DFT results

Within HSE06, TiIn$_{2}$FCl$_{4}$ (P4/mmm) is found to have a volume of the conventional unit cell of 225.4 Å³ and a number of formula units Z of 1.